Compound & Space group & Theory & Remark & Result \\
\hline
Pr2TiO5 & Pnma & r2SCAN meta-GGA & 4f moments left out & magnetic moment 0.00 μB per formula unit \\
Mn2Sb & P4/nmm & DFT (PBE) & not the ground state & magnetic moment 5.38 μB/formula unit \\
Hf$_2$Te & C2/m & r2SCAN meta-GGA & - & net magnetisation 0.00 μB per formula unit \\
MnNi$_3$Al$_4$ & P4/mmm & DFT (PBE) & other calculations of this phase find no net moment & magnetic moment 1.94 μB per formula unit \\
ZrVSe$_4$ & C2/m & HISS & - & total magnetic moment per formula unit 1.28 μB \\
MgMnSi & P4/nmm & PBEsol+SOC & other calculations of this phase find no net moment & total spin moment per formula unit 1.81 μB \\
cubic Rb3MnH6 & Fm-3m, no. 225 & r2SCAN meta-GGA & - & magnetic moment 2.0 μB/formula unit \\
Lu(OH)Br$_2$ & P$\bar{1}$ & r²SCAN+D4 & - & net moment 0.00 μB/formula unit \\
SrCaGd2O5 & Cmcm & DFT (PBE) & - & magnetic moment per formula unit 0.00 μB \\
AlSbSiB$_3$N$_3$Te & P3 & r²SCAN+rVV10 & - & total magnetic moment per formula unit 0.00 μB \\
Mn$_3$FeB$_4$ & Pm & r²SCAN+rVV10 & - & total magnetic moment 8.13 μB/formula unit \\
CoO & R3m & DFT (PBEsol) & - & total spin moment 0.00 μB per formula unit \\